r2SCAN+U predicts that Ba2 Co3 F10 (space group C2/m) has a unit cell volume (60 atoms) of 823.8 Å³ and a volume per atom of 13.73 Å³. GGA-PBE predicts that perovskite barium stannate has a unit-cell volume (5 atoms) of 73.09 Å³. LDA predicts that simple cubic tin has a cell volume of 26.92 Å³ and a number of atoms in the cell of 1. r²SCAN predicts that Al3 Pt2 Ti1 W2 (space group P4mm) has a unit cell volume (8 atoms) of 121.2 Å³. r2SCAN+rVV10 gives GeSbTe2Se (space group Cmc21) a volume of the unit cell (Z = 4) of 583.4 Å³. HSEsol gives Ba2 S3 Si1 Te1 (space group Pnma) a unit cell volume of 797.7 Å³ and a number of atoms in the cell of 28. GGA-PBEsol gives tetragonal TmAgTe2 a cell volume (Z = 2) of 225.0 Å³. r²SCAN predicts that iron diboride (FeB2) (space group P6/mmm) has a unit cell volume (Z = 1) of 24.36 Å³ and a volume per atom of 8.120 Å³. r²SCAN predicts that Ca6 Hg1 I12 (space group R-3) has a volume of the conventional unit cell (hexagonal axes, Z = 3) of 2491 Å³. r²SCAN predicts that CaLaS2 (space group P4/mmm) has a cell volume (4 atoms) of 97.98 Å³ and a volume per atom of 24.49 Å³. GGA-PBEsol gives Co2 Ge2 Yb1 (space group I4/mmm) (remark: doubtful: it relaxed to a cell whose proportions differ from the given one's by over 8%) a cell volume (10 atoms) of 151.9 Å³. r2SCAN+rVV10 predicts that Sr2AuZn (space group Amm2) has a unit cell volume (8 atoms) of 237.6 Å³.